DFT results

r2SCAN+U+rVV10 gives Mn2O3 (space group C2/c) a crystal density of 5.10 g/cm3 and an energy relative to the most stable decomposition products of 33 meV/atom. When Mn2O3 (phase not stated) is measured, the density is 4810 kg/m³, or 4.81 g/cm³.

r2SCAN+rVV10 gives B2F7Rb (space group P-1, triclinic) an ε_s of 4.9.

r2SCAN gives Tl2PdF4 (space group I4/mmm) an enthalpy of formation of -1.72 eV/atom.

HSE06 gives F6InK2Li (space group Fm-3m, cubic) a total magnetic moment per atom of 0.00 Bohr magnetons per atom.

r2SCAN, of the electrons alone, at long wavelengths gives K2Se3 (space group Cmc21) a Δn of 0.918 and an index of refraction of 2.401.

r2SCAN predicts that GdMgTl (space group P63mc, hexagonal) has a crystal density of 8.32 g/cm3, an energy relative to the most stable decomposition products of 37 meV/atom, an E_coh of 2.98 eV/atom and an electronic density of states at the Fermi level N(E_F) of 0.25 per eV per atom.

optB88-vdW gives a sheet of TiS2 (space group P-3m1) (2 layers) a cleavage energy E_cl of 0.48 J/m^2.

r2SCAN predicts that BaHf2K2S6 (space group C2/m, monoclinic) has a crystal density of 4.12 g/cm3, an energy relative to the most stable decomposition products of 48 meV/atom and an E_coh of 4.97 eV/atom.

PBEsol predicts that BeS3Zn2 (space group P3m1, trigonal) has a frequency of the lowest Γ-point optical mode (negative values denote imaginary frequencies) of 66.09 cm⁻¹, a mean clamped-ion dielectric constant of 5.811, an isotropic average of the lattice thermal conductivity tensor at room temperature of 23.22 W/m·K, a phonon thermal conductivity κ_ph in the plane normal to c at room temperature of 24.41 W/m·K, a c-axis phonon thermal conductivity κ_ph at room temperature of 20.84 W/m·K and a κ_l,avg (300 K, no isotope scattering) of 24.54 W/m·K.

PBE0 gives AlO4P (space group Cmcm, orthorhombic) a calculated min. direct gap of 8.15 eV, a crystal density of 3.48 g/cm3 and an energy relative to the most stable decomposition products of 96 meV/atom. Experimentally, AlO4P (berlinite, P3121) has a density of 2.62 g/cm³ (298 K).

r2SCAN+rVV10 predicts that BiBr2I4Mo (space group C2, monoclinic) has a crystal density of 4.05 g/cm3 and an E_coh of 2.66 eV/atom.

r2SCAN+U gives Mg2NiO3 (space group P3112) a crystal density of 4.65 g/cm3 and an energy relative to the most stable decomposition products of 3 meV/atom.